First-principles data

TiWSi2C4 (P3m1) by r²SCAN => softest optical mode frequency at q = 0 (negative if unstable) 83.83 cm⁻¹
erbium on InAlP2(001) by r2SCAN with HSE06 band edges (remark: this method failed a lab check: a barrier's change between two contacts on one III–V crystal; this method failed a lab check: a barrier's change between two nitrides or other such compounds on Si or Ge; 4f levels left out) => Schottky barrier Φ_n 0.66 eV, Schottky barrier Φ_p 1.57 eV
hexagonal yttrium disilicide (11-20) grown on hexagonal BaAgSb(10-10) by r2SCAN+rVV10 (remark: this method failed a lab check: work of separation) => work of separation 0.81 J m-2
hexagonal BaHSI (P63mc) by LDA => theoretical energy band gap 3.43 eV